Calculated properties

CuAu-ordered Ga2PAs (No. 115) by LDA => volume of the unit cell 82.87 Å³, number of atoms in the cell 4
F (Cmce) by rVV10 => unit cell volume 108.9 Å³, number of atoms in the cell 8
SnGeSeTe (Pm) by rev-vdW-DF2 => conventional cell volume 222.7 Å³, number of formula units Z 2
AgMg4Sc5 (No. 123) by r2SCAN => unit cell volume (10 atoms) 225.3 Å³
InAuLi2Cl6 (No. 146) by r2SCAN => unit cell volume (hexagonal axes, Z = 3) 662.0 Å³
RbZn3GaS5 (C2/c) by r2SCAN => unit cell volume (Z = 16) 3586 Å³
Al2GaInSb4 (No. 25) by r2SCAN => cell volume V 244.9 Å³, number of formula units Z 1, volume per atom 30.62 Å³
TiSrBaO4 (No. 107) by PBEsol => unit cell volume (Z = 2) 200.9 Å³
GaCoMn (No. 107) by PBEsol => unit cell volume (Z = 2) 72.73 Å³
beta-GaN by MS2 => unit cell volume 91.68 Å³, number of atoms in the cell 8
Ni4Pt3Fe4Mn (No. 47) by r2SCAN => unit cell volume 152.7 Å³, number of formula units Z 1
Sn3WS3Se5 (No. 6) by rev-vdW-DF2 => unit cell volume 295.2 Å³, number of formula units Z 1